DFT results

SCAN predicts that zinc-blende gallium monophosphide (F-43m) (-2.4% biaxial strain in the (001) plane) has a computed bandgap of 1.6 eV. Experiment gives GaP (F-43m) a band gap of 2.24 eV (p-type). HSE06@PBE gives ZrHfGe<sub>2</sub>O<sub>8</sub> (I-4) (+3% biaxial strain in the (100) plane) a computed bandgap of 5.5 eV.